DFT results

Within r2SCAN meta-GGA, NbGa (Cmcm) is found to have an electrons per atom (filled shells, Nb 4d) of 4.3, a band centre from the Fermi level (filled shells, Nb 4d) of -2.21 eV, an electrons per atom (filled shells, Ga 4s) of 0.9, a band centre from the Fermi level (filled shells, Ga 4s) of -7.50 eV, an electrons per atom (filled shells, Ga 4p) of 2.2 and a band centre from the Fermi level (filled shells, Ga 4p) of -3.42 eV.

Ba2Zn7Ga (P-4m2, No. 115) was studied in r2SCAN meta-GGA, where its electrons per atom (filled shells, Ga 4p) equals 3.4 and its band centre from the Fermi level (filled shells, Ga 4p) equals -2.30 eV.

Y6Zn5Sn (Immm, No. 71) was studied in r2SCAN meta-GGA, where its electrons per atom (filled shells, Sn 5p) equals 3.3 and its band centre from the Fermi level (filled shells, Sn 5p) equals -2.37 eV.

NaSr3RuO6 (R-3c, No. 167) was studied in r2SCAN meta-GGA, where its electrons per atom (filled shells, Ru 4d) equals 5.6, its band centre from the valence band top (filled shells, Ru 4d) equals -3.94 eV, its electrons per atom (filled shells, O 2p) equals 5.1 and its band centre from the valence band top (filled shells, O 2p) equals -2.14 eV.